Simulation summary

Ni3In [P63/mmc]
functional: PET-OMat-S (machine-learned potential)
conventional cell volume (Z = 2): 104.1 Å³
volume per atom: 13.01 Å³